Compound & Symmetry & Method & Mean interband ε2 from 800 to 2500 nm \\
\hline
TiMoGe4 & Cmmm, No. 65 & r2SCAN & 30 \\
LaRhIr2Al4 & R-3m & r2SCAN & 31 \\
YScRh & Pnma & r2SCAN & 32 \\
Ti2VCo3 & P-3m1, No. 164 & r2SCAN & 26 \\
Ag8Zn2Sn & C2/m, No. 12 & r2SCAN & 38 \\
TiSnBi & Fddd, No. 70 & r2SCAN & 43 \\
LiIr & P-6m2, No. 187 & r2SCAN & 3.7 \\
Mg3RhAl3Si2 & P-62m, No. 189 & r2SCAN & 18 \\